Simulation summary

P2Te2S (R-3m) by RPA@r2SCAN → E_form 0.14 eV per atom
Sn2Cs4Te7 (C2/c) by r2SCAN+rVV10 → E_form -0.82 eV per atom
TiZnF6 (Fm-3m) by PET-MAD-S 1.6 (machine-learned potential) → E_form -3.29 eV per atom
Bi2Pb2Hg (I4/mmm) by r2SCAN+rVV10 → E_form 0.12 eV per atom